First-principles data

At the DFT (PBEsol) level, lithium azide (No. 12) shows a unit-cell volume of 84.98 Å³ and a number of formula units Z of 2.
According to DFT (PBEsol), CoFeO8Ti4 (No. 216) has a unit cell volume (Z = 4) of 583.0 Å³.
At the r2SCANh level, Ga6La4O15 (No. 46) shows a unit-cell volume of 1349 Å³, a number of atoms in the cell of 100 and a volume per atom of 13.49 Å³.
At the DFT (PBEsol) level, ordered Sc2Te0.5S0.5 (No. 74) shows a unit-cell volume (24 atoms) of 533.8 Å³ and a volume per atom of 22.24 Å³.
According to DFT (PBEsol), Hg3Mg3Se5Te (No. 156) has a cell volume (Z = 1) of 342.0 Å³ and a volume per atom of 28.50 Å³.
At the PET-MAD-S 1.6 (machine-learned potential) level, AsCsNa2 (No. 166) shows a cell volume V (hexagonal axes) of 407.4 Å³ and a number of atoms in the cell of 12.
At the SevenNet-0 (machine-learned potential) level, BiGaN2 (P3m1) shows a unit-cell volume of 63.19 Å³ and a number of formula units Z of 1.
According to DFT (r2SCAN), As5Mg2Sn2Tl (No. 1) has a volume of the conventional unit cell (Z = 8) of 2261 Å³.
At the DFT (PBEsol) level, ordered Si0.5Ge0.5 (No. 160) shows a conventional cell volume (hexagonal axes, 30 atoms) of 638.6 Å³ and a volume per atom of 21.29 Å³.
According to DFT (r2SCAN), InNb6Sb (No. 200) has a unit cell volume (Z = 1) of 148.6 Å³.
At the hybrid DFT (HSE06) level, La3SbTe2 (Immm) shows a volume of the conventional unit cell of 408.6 Å³ and a number of atoms in the cell of 12.
At the hybrid DFT (HSE06) level, Bi2O6Zn3 (No. 217) shows a unit-cell volume (44 atoms) of 787.2 Å³.
According to DFT (r2SCAN), Pd6SnTe2 (No. 107) has a unit-cell volume (18 atoms) of 341.6 Å³ and a volume per atom of 18.98 Å³.
According to DFT (PBEsol), N6NbTaTi2V2 (No. 5) has a cell volume V of 227.6 Å³ and a number of formula units Z of 2.
At the PBE+D3(BJ) level, InGaSbAs (P3m1) shows a volume of the conventional unit cell of 345.7 Å³ and a number of formula units Z of 3.
According to DFT (PBE), C2Ge2HfSi3 (No. 156) has a cell volume of 120.3 Å³ and a number of atoms in the cell of 8.
At the DFT (PBEsol) level, BaSeTe (Cc) shows a volume of the conventional unit cell (Z = 4) of 432.8 Å³.
According to DFT (PBEsol), Y2Pt4In3 (P-3m1) (remark: doubtful: it relaxed to a cell whose proportions differ from the given one's by over 8%) has a cell volume V (Z = 1) of 175.4 Å³.
According to DFT (r2SCAN), Cu2HfRb2Te4 (No. 132) has a volume of the unit cell of 577.6 Å³, a number of formula units Z of 2 and a volume per atom of 32.09 Å³.
According to revTPSS, C2TaTi (No. 141) has a cell volume V of 168.8 Å³, a number of formula units Z of 4 and a volume per atom of 10.55 Å³.
According to DFT (PBEsol), Ge2O3Sn (No. 123) has a volume of the unit cell of 160.2 Å³ and a number of formula units Z of 2.
According to rev-vdW-DF2, Ca3Cu2O5 (No. 71) has a cell volume of 243.2 Å³ and a number of formula units Z of 2.
At the DFT (r2SCAN) level, CdZn2Se3 (P3m1) shows a volume of the unit cell (6 atoms) of 148.0 Å³.
According to HISS, NiPd2Ta (No. 139) has a unit cell volume of 112.0 Å³, a number of formula units Z of 2 and a volume per atom of 14.00 Å³.